Calculated properties

HSE06 hybrid DFT gives CsIClF (P2₁/m, No. 11) a theoretical E_g^dir of 3.91 eV. HSE06 hybrid DFT gives hexagonal Ge2Sb2Te5 (P-3m1) a theoretical E_g^dir of 0.16 eV. In experiments on Ge2Sb2Te5 (P-3m1), the optical gap is 0.5 eV (hexagonal).